First-principles data

| compound | symmetry | system | theory | result |
|---|---|---|---|---|
| CdTe | P6422 | electrons | HSE06+SOC | peak relaxation-time-normalized power factor at 300 K 1.1 ×10¹⁰ W/(m K² s); peak relaxation-time-normalized power factor at 600 K 2.9 ×10¹⁰ W/(m K² s); peak relaxation-time-normalized power factor at 900 K 5.3 ×10¹⁰ W/(m K² s) |
| TlC3H2S | P-1, triclinic | electrons | r2SCAN+SOC | largest ratio of power factor to scattering time at 300 K with a thermopower of at least 100 μV/K in magnitude 9.9 ×10¹⁰ W/(m K² s) |
| CaCu2O2 | I41/amd, tetragonal | holes | r2SCAN+SOC | peak relaxation-time-normalized power factor at 300 K 9.5 ×10¹⁰ W/(m K² s); peak relaxation-time-normalized power factor at 600 K 15 ×10¹⁰ W/(m K² s); peak relaxation-time-normalized power factor at 900 K 15 ×10¹⁰ W/(m K² s) |
| Sr2YAlS5 | Cmc21, orthorhombic | holes | r2SCAN+SOC | peak relaxation-time-normalized power factor at 300 K 4.7 ×10¹⁰ W/(m K² s); peak relaxation-time-normalized power factor at 600 K 11 ×10¹⁰ W/(m K² s); peak relaxation-time-normalized power factor at 900 K 19 ×10¹⁰ W/(m K² s) |